Calculated properties

MgPd2 (space group Pnma) by r²SCAN, Reuss's bound at 300 K -> r2SCAN Reuss-averaged bulk modulus at 300 K 119.5 GPa
orthorhombic FeAlN2 (space group #33) by r²SCAN, Reuss's bound at 300 K -> r2SCAN Reuss-averaged bulk modulus at 300 K 189.0 GPa